Computed values

formula	symmetry	case	theory	calculated bandgap energy [eV]	lab value
monoclinic AsLa4Sb2Se	P2/m	-	r2SCAN+rVV10	0.00	-
B4 MgS	-	-	DD-r2SCANH	5.70	-
BaRuSbO6	P312	-	HSE06	2.49	-
monoclinic Ag2Br5ClHf	Cm	-	r2SCAN+D3(BJ)	2.43	-
orthorhombic B2FrO6Pa	Pmn21	-	HSE06	5.21	-
2H-Te2W	-	(0001)-plane biaxial strain: +2.4%	LDA (VWN)	0.55	Te2W (1T'): band gap 0.06 eV (monolayer, film, epitaxial, approximate, spin-orbit gap, STS and ARPES)
Rb2GeW3O12	C2	-	r2SCAN	3.23	-
monoclinic AgO8P3	C2/m	-	r2SCAN	3.53	-